Calculated properties

Cs4CdP2 (R-3m) / r2SCAN+rVV10 / cell volume (hexagonal axes): 927.6 Å³ / number of atoms in the cell: 21 / volume per atom: 44.17 Å³
Mg4SnS3Te2 (I4mm) / LDA / unit cell volume: 433.7 Å³ / number of atoms in the cell: 20 / volume per atom: 21.69 Å³
Co4OsAl (C2/m) / r2SCAN / conventional cell volume (12 atoms): 143.8 Å³
K2NbO3(OH) (Pc) / r2SCAN / cell volume V (Z = 4): 444.2 Å³
β-Al2TiO5 (Cmcm) / r2SCAN / unit cell volume: 324.9 Å³ / number of formula units Z: 4
Mg2CdZnTe4 (Pmm2) / PBEsol+U / unit-cell volume: 255.8 Å³ / number of formula units Z: 1
Sn4Se3S3 (P2/m) / vdW-DF-cx / cell volume V: 240.3 Å³ / number of atoms in the cell: 10 / volume per atom: 24.03 Å³
CsLiPdF6 (P312) / PBEsol+U / unit cell volume (9 atoms): 155.9 Å³
MgGe2Se5 (P-1) / r2SCAN+rVV10 / conventional cell volume: 821.1 Å³ / number of formula units Z: 4 / volume per atom: 25.66 Å³
CoPdNi4 (P2/m) / r2SCAN+rVV10 (remark: doubtful: the cells may be in different spin or electronic states, so their differences needn't come from the stated change) / volume of the conventional unit cell: 67.94 Å³ / number of atoms in the cell: 6
In6AsP5 (C222) / r2SCAN+rVV10 / conventional cell volume: 621.8 Å³ / number of atoms in the cell: 24
Ir4Pb3Ge (Pmm2) / PBEsol / unit cell volume: 155.5 Å³ / number of atoms in the cell: 8
AuScTi2O6 (Pmm2) / PBEsol / cell volume: 118.5 Å³ / number of atoms in the cell: 10 / volume per atom: 11.85 Å³
Ti6InPb (P-6m2) / PET-OMAD-S (machine-learned potential) / unit-cell volume: 141.6 Å³ / number of formula units Z: 1 / volume per atom: 17.70 Å³
ZrTi3Si4 (Pm) / PBE / unit cell volume: 125.5 Å³ / number of atoms in the cell: 8
Ag2Cu2TiTe4 (I-42m) / r2SCAN+SOC / unit cell volume (Z = 2): 479.1 Å³